{"compound": "rhombohedral FeF3", "method": "r2SCAN+U", "net moment per formula unit [μB]": 0.00}
{"compound": "AuGeP", "space_group": "R3m", "method": "r²SCAN", "magnetic moment per formula unit [μB]": 0.00}
{"compound": "SmCuO3", "space_group": "R-3c", "method": "r2SCAN+U", "remark": "4f moments left out", "total magnetic moment [μB per formula unit]": 0.00}
{"compound": "Li2AgGe", "space_group": "R-3m", "method": "r2SCAN+rVV10", "total magnetic moment [μB per formula unit]": 0.00}
{"compound": "ZnNb5S12", "space_group": "P2/c", "method": "optB88-vdW", "magnetic moment [μB/formula unit]": 0.00}
{"compound": "CrNi15Al4", "space_group": "P4/mmm", "method": "GGA-PBE", "magnetic moment [μB/formula unit]": 1.04}
{"compound": "alpha-CsSb", "method": "r²SCAN", "magnetic moment [μB per formula unit]": 0.00}
{"compound": "LuScF6", "space_group": "I-4m2", "method": "HSE06", "net moment [μB/formula unit]": 0.00}
{"compound": "BaCuCrS3", "space_group": "P2_1/m", "method": "r²SCAN", "remark": "other calculations of this phase find no net moment", "total magnetic moment per formula unit [μB]": 3.0}
{"compound": "Cd2MnTiO6", "space_group": "R3", "method": "GGA-PBE", "total magnetic moment per formula unit [μB]": 0.00}
{"compound": "Mo2CCl2", "space_group": "P-3m1", "method": "r2SCAN+rVV10", "magnetic moment [μB per formula unit]": 0.00}
{"compound": "Bi3Te4", "space_group": "R-3m", "method": "r2SCAN+D4", "magnetic moment [μB per formula unit]": 0.00}
{"compound": "Y2MoN3", "space_group": "Immm", "method": "r²SCAN", "magnetic moment [μB/formula unit]": 0.00}
{"compound": "RhGeTe4", "space_group": "P2/m", "method": "r2SCAN+rVV10", "magnetic moment [μB per formula unit]": 0.00}
{"compound": "cubic Ti3Sb", "method": "GGA-PBEsol", "total magnetic moment [μB/formula unit]": 0.00}
{"compound": "Sr5Ta4O15", "space_group": "P-3m1", "method": "r2SCAN+rVV10", "total magnetic moment [μB/formula unit]": 0.00}
{"compound": "CrVTeBr3", "space_group": "Ima2", "method": "r2SCAN+U+rVV10", "total magnetic moment [μB/formula unit]": 6.0}
{"compound": "CrTi2TaN4", "space_group": "P2/m", "method": "r²SCAN", "remark": "another spin order may be lower", "magnetic moment [μB/formula unit]": 2.18}
{"compound": "Fe2PdS4", "space_group": "P2/c", "method": "r2SCAN+rVV10", "net moment per formula unit [μB]": 0.00}
{"compound": "SrCoPt3As6", "space_group": "C2/c", "method": "GGA-PBE", "total spin moment per formula unit [μB]": 0.00}
{"compound": "CoCu", "space_group": "P-6m2", "method": "RPBE", "total spin moment [μB per formula unit]": 1.65}
{"compound": "Ag3Mg2TaO6", "space_group": "P6_322", "method": "r²SCAN", "total spin moment per formula unit [μB]": 0.00}
{"compound": "CrBrI2", "space_group": "Amm2", "method": "r2SCAN+rVV10", "remark": "not the ground state", "net magnetic moment [μB per formula unit]": 3.0}
{"compound": "TlMg7RhSn15O40", "space_group": "Pm", "method": "r²SCAN", "total magnetic moment [μB/formula unit]": 0.00}
{"compound": "VAuGa", "space_group": "P4/nmm", "method": "r²SCAN", "total spin moment [μB per formula unit]": 0.00}
{"compound": "Ag4Cu4Al8Te15S", "space_group": "P1", "method": "HSEsol", "total magnetic moment [μB/formula unit]": 0.00}
{"compound": "Mn6Co2CN", "space_group": "P4/mmm", "method": "TPSS", "remark": "another spin order may be lower", "net moment [μB/formula unit]": 19.18}
{"compound": "Fe5Pt4Co", "space_group": "P4/mmm", "method": "GGA-PBEsol", "remark": "another spin order may be lower", "total spin moment [μB/formula unit]": 17.18}
{"compound": "Zr3ON", "space_group": "C2/m", "method": "r²SCAN", "net magnetic moment [μB per formula unit]": 0.00}
{"compound": "Li2NbAgB4", "space_group": "P-6m2", "method": "r2SCAN+rVV10", "total magnetic moment [μB per formula unit]": 0.00}
{"compound": "PbGeMo2Te6", "space_group": "R3", "method": "HSE06", "remark": "another spin order may be lower", "total magnetic moment [μB per formula unit]": 4.22}
{"compound": "La8Sn5Bi", "space_group": "I-4", "method": "r2SCAN+rVV10", "magnetic moment per formula unit [μB]": 0.00}